crystal	space group	theory	result
PdRh2Ca2Si	C2/m	r2SCAN	cell volume (Z = 2) 209.0 Å³; volume per atom 17.42 Å³
Ag2Ba	P6/mmm	r2SCAN	unit cell volume 89.25 Å³; number of atoms in the cell 3